Computed values

[r2SCAN] K7Ta(SO4)6 (R-3, no. 148) (remark: without LO-TO splitting): highest zone-center phonon frequency = 1260 cm⁻¹
[r2SCAN+rVV10] trigonal hafnium molybdate (P-31c, no. 163) (remark: has imaginary modes; without LO-TO splitting): highest zone-center phonon frequency = 1031 cm⁻¹
[PBEsol] UV2 intermetallic (Fd-3m, no. 227), +4.5% uniaxial strain along [001] (remark: without LO-TO splitting): highest zone-center phonon frequency = 336 cm⁻¹
[HSE06] Mg2YIr2 intermetallic (I4/mmm, no. 139), on the lattice of Mg2YFe2 (remark: without LO-TO splitting): highest zone-center phonon frequency = 307 cm⁻¹